Calculated properties

r²SCAN+rVV10 gives amorphous As21Ge15Te49Se15 (remark: a learned potential made the glass) a ρ of 5.14 g/cm3.
r²SCAN+rVV10 predicts that amorphous tin germanium tungsten oxide (Ge/(Sn+Ge+W) = 0.28, W/(Sn+Ge+W) = 0.2) (remark: a learned potential made the glass) has a ρ of 5.82 g/cm3.